formula & space group & system & method & remark & result & experimental value \\
\hline
SiBC:H glass (12 at.% Si, 10 at.% B, 46 at.% C and 32 at.% H, density 2.359 g/cm³) & - & - & r²SCAN with HSE06's shift & a learned potential made the glass; this method failed a lab check: refractive index & n at 633 nm 2.678 & - \\
YMo2SbO9 & C2/c & - & r²SCAN & - & Sb-site V_zz -39.9 ×10²¹ V/m²; EFG asymmetry parameter η at the Sb site 0.05; absolute value of the nuclear quadrupole coupling constant of antimony 524 MHz; max. NQR freq. (Sb) 157 MHz & - \\
Cs8Bi2Te & Immm & - & r²SCAN+rVV10 & - & Bi-site V_zz -12.4 ×10²¹ V/m²; EFG asymmetry parameter η at the Bi site 0.13; absolute value of the nuclear quadrupole coupling constant of bismuth 127 MHz; max. NQR freq. (Bi) 21.1 MHz; Te-site V_zz 8.82 ×10²¹ V/m²; EFG asymmetry parameter η at the Te site 0.03 & - \\
Mg4Te3Se & Pmn2_1 & - & r²SCAN & - & V/N 31.8 Å^3/atom & - \\
Cs2PbHgCl6 & Fm-3m & -2.4% [111] uniaxial strain & MS2 & - & hole eff. mass (directional harmonic avg.) 0.481 m0 & - \\
Ca3IrAg2 & Cmmm & - & r²SCAN & - & hyperbolic spectral bandwidth Δ(ħω) 0.00 eV; mean imaginary dielectric constant ε₂ due to interband transitions at wavelengths of 800 to 2500 nm 39 & - \\
B2 CsCl & - & - & optB88-vdW & - & G_iso 11.9 GPa; aggregate Young's modulus 29.9 GPa; aggregate Poisson's ratio 0.253; second-order elastic constant C11 39.1 GPa; second-order elastic constant C12 10.7 GPa; second-order elastic constant C13 10.7 GPa & shear modulus = 10.14 GPa (CsCl type, 286 K, Hill average from single-crystal constants, ultrasonic pulse), Young's modulus = 25 GPa (cubic, 293 K, polycrystal average from single-crystal data), Poisson's ratio = 0.27, C11 = 36.4 GPa (cesium chloride), C12 = 8.82 GPa (CsCl type, single crystal, 298 K, adiabatic) \\
BaSrBi & F-43m & - & r²SCAN+rVV10 & - & D(E_F) 0.55 per eV per atom & - \\
Ta2O5 & Cmmm & Rh substituting for Ta, 1 in 12 & mTASK & - & net μ_spin per cell 2 μ_B; largest local spin magnetic moment μ_spin 0.972 μ_B & - \\
TaNb2WGa2 & P4mm & (1,1) superlattice & PBEsol+SOC & - & density of states within about 0.4 eV of the Fermi energy 0.693 states/eV per atom & - \\
Tb6Br7 & C2/m & - & r²SCAN+rVV10 & - & B_0 31 GPa & - \\
La3AlS6 & Cmc2_1 & - & r²SCAN+rVV10 and r²SCAN & - & highest longitudinal piezoelectric constant e 0.11 C/m2; maximum longitudinal piezoelectric coefficient d_33* 1.5 pC/N; maximum shear piezoelectric coefficient d 3.8 pC/N; unsigned hydrostatic piezo coefficient d_h 1.7 pC/N; longitudinal piezoelectric g constant maximised over direction 13.0 mV m/N; maximum k_t² 0.1 % & - \\
AuGeAs & C2 & at 300 K & r²SCAN & - & lattice thermal conductivity along the a axis within a single 100 nm grain 6.1 W/m-K; intragrain lattice thermal conductivity along b for a grain size of 100 nm 9.4 W/m-K; lattice thermal conductivity along the c axis within a single 100 nm grain 10 W/m-K & - \\
A-site-ordered perovskite YCu3Cr4O12 & - & double counting: following, bands: pbesol, kelvin: 600 & PBEsol+DMFT at 600 K & - & share of the density of states projected onto magnetic ions at the poorer gap edge in dynamical mean-field theory (0 if there is no gap or a wide band sets it) 0.00 % & - \\
In3Al2P4Sb & R3m & - & PET-OMat-S (machine-learned potential) & - & minimum optical phonon frequency ω_min at the Γ point (imaginary modes negative) 29.30 cm^-1 & - \\
MoGeSi & P4/nmm & - & r²SCAN & - & crystallographic density D_x 7.66 g/cc; formation energy with respect to competing phases 41 meV atom⁻¹; crystal binding energy relative to isolated atoms 5.00 eV atom⁻¹; DOS(E_F) 0.08 per eV per atom & - \\